With r2SCAN+rVV10, we obtain for hafnium germanate in #88 an elastic shear modulus of 106 GPa and an E-modulus of 278 GPa.
Calculations on a-HfO$_{2}$ with a crystalline Hf overlayer, with 2 O/nm² at the interface with r2SCAN with HSE06 band edges (remark: a learned potential made the glass; doubtful) yield a Schottky barrier height for holes of 4.412 eV.
Calculations on C$_{30}$H$_{24}$CdN$_{4}$O$_{8}$ in #2 with HSE06 yield a computed smallest valence-to-conduction band separation at the same k-point of 3.38 eV and a computed electronic band gap E$_{g}$ with SOC included of 3.36 eV.
With r2SCAN+U+rVV10, we obtain for TlCrSn$_{2}$Cl$_{8}$ in #2 a valence-band effective DOS at room temperature of 7.6e+19 cm^-3, a separation of the two highest valence bands in the VBM spin channel of 0.26 eV and an absolute energy difference between the majority- and minority-spin VBMs of 0.01 eV.
With r2SCAN, we obtain for perovskite holmium scandate a bulk-to-shear modulus ratio of 2.02, a speed of sound (longitudinal) of 6.53 km s⁻¹, a transverse elastic wave velocity v$_{t}$ of 3.57 km s⁻¹, a mean sound speed of 3.98 km s⁻¹, a Debye temperature of 516 K and a κ$_{min}$ of 1.4 W/m-K.
With r2SCAN+U, we obtain for Ca$_{2}$Co(BO$_{3}$)$_{2}$ in #12 a separation of the two highest valence bands in the VBM spin channel of 0.05 eV.
Calculations on TlCu$_{3}$Se$_{2}$ in #12 with r2SCAN+SOC (remark: The undoped crystal's own electrons and holes change the coefficient by 10 μV/K or more up to 10¹⁹ per cm³ at 300 K, up to 10²⁰ at 600 K and up to 10²⁰ at 900 K, and the second set's often at heavier doping and lower temperature too. Those values, of which some even have their sign reversed, hang on the gap, and on giving electrons and holes the same relaxation time. r2SCAN usually makes a gap too narrow. HSE06 gives these bands a gap of 0.62 eV) yield a S (undoped, 300 K) of -54 μV K⁻¹, a S (undoped, 600 K) of -84 μV K⁻¹ and a S (undoped, 900 K) of -90 μV K⁻¹.
With r2SCAN, we obtain for Sr$_{2}$RhPdIn$_{4}$ in #38 a reflectivity at 450 nm of 47 %, a reflectivity at 550 nm of 47 %, a reflectivity at 633 nm of 52 % and a reflectivity at 650 nm of 54 %.
With r2SCAN+U, we obtain for BaCu$_{2}$V$_{2}$O$_{8}$ in #122 an average Bader volume per Ba atom of 22.9 Å3, an average Bader volume per Cu atom of 9.3 Å3, an average Bader volume per V atom of 7.5 Å3 and an average Bader volume per O atom of 13.8 Å3.
Calculations on positive charge carriers (holes) in CuGa$_{2}$AsS$_{2}$ in #119 with r2SCAN+SOC (remark: The undoped crystal's own electrons and holes change the coefficient by 10 μV/K or more up to 10¹⁹ per cm³ at 600 K and up to 10¹⁹ at 900 K, and the second set's often at heavier doping and lower temperature too. Those values, of which some even have their sign reversed, hang on the gap, and on giving electrons and holes the same relaxation time. r2SCAN usually makes a gap too narrow. HSE06 gives these bands a gap of 1.14 eV) yield a thermoelectric power at 600 K and a carrier density of 1e+18 cm⁻³ of 114 μV K⁻¹, a thermoelectric power at 600 K and a carrier density of 1e+19 cm⁻³ of 450 μV K⁻¹, a thermoelectric power at 600 K and a carrier density of 1e+20 cm⁻³ of 274 μV K⁻¹ and a thermoelectric power at 600 K and a carrier density of 1e+21 cm⁻³ of 116 μV K⁻¹.
Calculations on SnGeSi6 in Cm with r2SCAN yield a formation enthalpy of 0.07 eV/atom.
With r2SCAN, we obtain for a Pd-on-Au substitution in CaY$_{2}$Au$_{2}$CuIn$_{3}$ in #8 (1-in-6 replacement) a unit-cell edge length a of 7.728 Å, a unit-cell parameter b of 13.35 Å, a c-axis length of 3.867 Å, an average distance from the dopant site to its 9 nearest neighbors of 2.978 Å and a per-atom volume change ΔV/V$_{0}$ of -0.419 %.
With r2SCAN, we obtain for Ba2AgO2Cl2 in I4/mmm a small-sphere absorption in water over the 400–700 nm range of 7.9 μm²/μm³ and a small-sphere absorption in water over the 700–1350 nm range of 20 μm²/μm³.
Calculations on CB electrons in Na$_{2}$TiOS$_{2}$ in #14 with r2SCAN+SOC (remark: The electrons are so heavy that they may hop rather than move in bands, which the calculation assumes) yield a thermoelectric power at room temperature and a carrier density of 1e+18 cm⁻³ of -772 μV K⁻¹, a thermoelectric power at room temperature and a carrier density of 1e+19 cm⁻³ of -573 μV K⁻¹, a thermoelectric power at room temperature and a carrier density of 1e+20 cm⁻³ of -375 μV K⁻¹ and a thermoelectric power at room temperature and a carrier density of 1e+21 cm⁻³ of -181 μV K⁻¹.
With r2SCAN, we obtain for SrRuP in P4/nmm (-2.4% biaxial strain in the (001) plane) a lowest optical phonon frequency at Γ (imaginary shown as negative) of 82.81 1/cm.
With r2SCAN shifted to the HSE06 gap, we obtain for Sr7CaIr2O12 in R32 a n$_{∞}$ of 2.32, an electronic dielectric constant of 5.37, a refractive index at 589 nm of 1.41, a long-wavelength Δn of 0.279, a refractive-index anisotropy at 589 nm of 0.777 and a direct absorption onset at α = 1 μm⁻¹ of 1.42 eV.
Calculations on a (100)-oriented V$_{5}$Ru$_{2}$ surface in #12 (4.6 Å thick film) with optB88-vdW yield a computed E$_{gap}$ of 0.00 eV.
Calculations on W$_{5}$Ru$_{3}$ in #65 with PBEsol yield a lowest optical phonon frequency at Γ (imaginary shown as negative) of 90.93 1/cm.
Calculations on an O monovacancy adjacent to a Ca-on-Hf substitution in baddeleyite-type hafnia with r2SCAN yield a metastable trap level E$_{t}$ − E$_{v}$ (+1/0) of -0.04 eV.
Calculations on F on Se's site in Cu2ZnGeSe2S2 in Pmn21 (in the growth that favours it most) with r2SCAN with HSE06 band edges yield an E$_{form}$ at the VBM (q = +1) of 0.76 eV, an E$_{form}$ at the VBM (q = 0) of 1.79 eV and an E$_{form}$ at the VBM (q = -1) of 2.36 eV.
With r2SCAN, we obtain for PtCu$_{4}$Si in #12 an interband imaginary permittivity ε″ at 3 eV of 9.4 and an interband imaginary permittivity ε″ at 5 eV of 7.0.
With r2SCAN, we obtain for NdFeSi$_{2}$ in #63 a V$_{zz}$(Fe) of -1.15 ×10²¹ V/m² and a Fe-site field-gradient asymmetry parameter of 0.38.
With r2SCAN+rVV10, we obtain for the (100) surface of La3Au3Bi4 in I-43d (ending in 2 Bi over La2Au2, from the bulk band edges) a surface EA of 3.84 eV.
With r2SCAN, we obtain for La$_{8}$IrAg$_{2}$ in #12 a DOS at the Fermi level (SOC included) of 1.04 per eV per atom.